DFT results

| crystal | theory | single-crystal elastic constant C46 [GPa] |
|---|---|---|
| monoclinic WP₂ | r2SCAN meta-GGA | 46.9 |